Simulation summary

Within r²SCAN+rVV10, Al$_{9}$Ba$_{2}$Ir$_{9}$ (space group P4/nmm) is found to have a magnetic moment of 0.00 μB per formula unit.